Calculated properties

Within DFT-r2SCAN, AuLi2Na [Fm-3m, #225] is found to have a total magnetic moment per formula unit of 0.00 μB. Ca2FeMoO6 [P4/mmm, #123] was studied in DFT-PBEsol (remark: doubtful; another spin order may be lower), where its net magnetic moment equals 2.83 μB/formula unit. CsRbCa2F6 [Fm-3m] was studied in r2SCAN+rVV10, where its net moment per formula unit equals 0.00 μB. Within DFT-r2SCAN, AsCoMn [P-62m, #189] is found to have a net moment of 4.31 μB/formula unit. Within DFT-HSE06, Ag3V [I4/mmm, #139] (remark: not the ground state) is found to have a net moment per formula unit of 3.61 μB. Mn2S4Ti [C2/m, #12] was studied in HSE03 (remark: other calculations of this phase find no net moment), where its net magnetic moment equals 8.14 μB per formula unit. Within r2SCAN+rVV10, Nd2O10Tb4 [P2_1/c, #14] (remark: 4f moments left out) is found to have a total magnetic moment per formula unit of 0.00 μB. Within r2SCAN+rVV10, GaLiO6Si2 clinopyroxene [C2/c, #15] is found to have a magnetic moment of 0.00 μB per formula unit. Within r2SCAN+rVV10, AlGeTe [P3m1, #156] is found to have a net magnetic moment of 0.00 μB per formula unit. Within DFT-PBE, D019 Ti3Sn [P63/mmc] is found to have a total magnetic moment per formula unit of 0.00 μB. Within DFT-r2SCAN, NaVGe2O6 [C2/c] (remark: other calculations of this phase find no net moment) is found to have a total spin moment of 2.0 μB/formula unit. InGaCuO4 [R3m] was studied in DFT-PBE, where its total magnetic moment per formula unit equals 1.01 μB.